First-principles data

## YAg4Al8 (space group I4/mmm)
r2SCAN results
interband ε2 (3 eV): 20
interband ε2 (5 eV): 4.1